First-principles data

compound  space group  system  method  remark  result
Pb3SnS4  #15  -0.5% uniaxial deformation along [001]  HSE06 hybrid DFT  -  calculated direct band gap 0.483 eV; strain energy 0.146 meV/atom; longitudinal stress in uniaxial tension (+) or compression (−) -0.349 GPa
Ca2FeAl2Si4BO16  #2  -  r2SCAN+U  -  energy above the convex hull 55 meV/atom; density 3.37 g/cm³
Ag3TiRh4  #123  -  r2SCAN meta-GGA  -  formation enthalpy -0.02 eV/atom
MgRu2B2  #127  -  r2SCAN meta-GGA  -  stiffness coefficient c11 348 GPa; stiffness coefficient c12 204 GPa; stiffness coefficient c13 125 GPa; stiffness coefficient c33 494 GPa; stiffness coefficient c44 123 GPa; stiffness coefficient c66 81.0 GPa
Ba3In2O6  #139  electrons  HSE06 with spin–orbit coupling  -  peak thermoelectric power factor per relaxation time at 300 K 3.1 ×10¹⁰ W/(m K² s); peak thermoelectric power factor per relaxation time at 600 K 8.5 ×10¹⁰ W/(m K² s); peak thermoelectric power factor per relaxation time at 900 K 14 ×10¹⁰ W/(m K² s)
C15 NpFe2  -  -  r2SCAN meta-GGA  -  calculated E_gap with SO coupling 0.00 eV
B6P  #166  Si_{P}  r2SCAN with HSE06 band edges  further charges may be stable  no. of unpaired electrons for defect charge 0 1; no. of unpaired electrons for defect charge -1 0.00
CaSnGeO5  #15  -  r2SCAN meta-GGA  -  Ge 4p electron count per atom (filled states) 1.0; mean energy of the filled germanium 4p states measured from the valence band edge -3.83 eV; O 2p electron count per atom (filled states) 5.1; mean energy of the filled oxygen 2p states measured from the valence band edge -2.09 eV